Calculated properties

We ran PBEsol on BiSbSe3 (R3m) and found that its conventional cell volume (hexagonal axes) is 384.7 Å³, its number of formula units Z is 3 and its volume per atom is 25.65 Å³.
When Sc2FeRuCo4C2 (I4/mmm) is calculated with r2SCAN, the volume of the conventional unit cell is 232.0 Å³, the number of atoms in the cell is 20 and the volume per atom is 11.60 Å³.
When Hf2Te (C2/m) is calculated with PET-OMAD-S (machine-learned potential), the unit cell volume is 558.0 Å³ and the number of atoms in the cell is 24.
We ran r2SCAN on CsS2O4 (P21/c) and found that its unit-cell volume is 1144 Å³ and its number of formula units Z is 8.
When Mg2Pd5Hg2Cd (P4/mmm) is calculated with r2SCAN, the cell volume is 166.4 Å³ and the number of atoms in the cell is 10.
We ran PET-OMAD-S (machine-learned potential) on Cd6STe5 (C222) and found that its volume of the conventional unit cell is 779.5 Å³, its number of formula units Z is 2 and its volume per atom is 32.48 Å³.
We ran r2SCAN+rVV10 on defect stannite zinc indium selenide and found that its unit cell volume (14 atoms) is 376.7 Å³.
We ran r2SCAN on W2RuC (P-3m1) and found that its volume of the conventional unit cell is 50.56 Å³, its number of formula units Z is 1 and its volume per atom is 12.64 Å³.
When Cs2AgCdCl6 (I4/mmm) is calculated with r2SCAN, the unit cell volume is 582.6 Å³ and the number of atoms in the cell is 20.
When CaYCu2Ga4 (Amm2) is calculated with r2SCAN+SOC, the unit cell volume is 283.6 Å³ and the number of atoms in the cell is 16.
We ran rVV10 on chalcopyrite cadmium germanium diphosphide and found that its conventional cell volume is 374.9 Å³ and its number of formula units Z is 4.
When LaNb7S16 (Pmma) is calculated with r2SCAN+rVV10, the unit cell volume is 991.2 Å³ and the number of formula units Z is 2.
We ran PBE on Hg2SeTe (P-4m2) and found that its conventional cell volume is 135.4 Å³ and its number of atoms in the cell is 4.
When Zn6Se2TeS3 (P1) is calculated with PBEsol, the unit cell volume (Z = 1) is 258.6 Å³.
When Re6CdGeC2 (P4/mmm) is calculated with PBE, the conventional cell volume is 138.2 Å³ and the number of formula units Z is 1.
When Mn3CrO8 (P1) is calculated with r2SCAN+U, the unit cell volume is 121.1 Å³ and the number of atoms in the cell is 12.